Calculated properties

At the r2SCAN+U+rVV10 level, Mn(OH)F (space group R3m) shows a unit cell volume (hexagonal axes, Z = 3) of 134.4 Å³.